Simulation summary

crystal & symmetry & theory & result \\
\hline
In9SnTe6 & I4/m & r²SCAN+rVV10 & worst-axis ρ_0λ 85.8 ×10⁻¹⁶ Ω m² \\
vanadium arsenide (V₃As₂) & C2/m & r2SCAN & worst-axis ρ_0λ 52.5 ×10⁻¹⁶ Ω m² \\
Pd-Au-Sn compound Pd₃Au₂Sn₈ & Cmmm & r2SCAN & worst-axis ρ_0λ 13.6 ×10⁻¹⁶ Ω m² \\
Sc-Pt compound Sc₂Pt & P6̄2m & r2SCAN & worst-axis ρ_0λ 30.8 ×10⁻¹⁶ Ω m² \\
strontium silver germanide (Sr₄Ag₃Ge) & Pmm2 & r2SCAN & worst-axis ρ_0λ 44.6 ×10⁻¹⁶ Ω m²; transport spin polarisation -6 % \\
Ca-Rh-Al compound CaRh₂Al₂ & P4/mbm & r2SCAN & worst-axis ρ_0λ 18.2 ×10⁻¹⁶ Ω m² \\
Sc₄CSe₂ & Cmmm & r2SCAN & worst-axis ρ_0λ 36.2 ×10⁻¹⁶ Ω m² \\
WMnIr6 & P4/mmm & r2SCAN & worst-axis ρ_0λ 12.3 ×10⁻¹⁶ Ω m²; transport spin polarisation 9 % \\
MgNi3Ga2 & P63/mmc & r2SCAN & worst-axis ρ_0λ 18.6 ×10⁻¹⁶ Ω m² \\
Rh3Ge2 & P-3m1 & r2SCAN & worst-axis ρ_0λ 14.6 ×10⁻¹⁶ Ω m² \\
Ti2NbAl & Cmcm & r2SCAN & worst-axis ρ_0λ 22.0 ×10⁻¹⁶ Ω m² \\
CuSc6Br10 & P-1 & r²SCAN+rVV10 & worst-axis ρ_0λ 93.8 ×10⁻¹⁶ Ω m² \\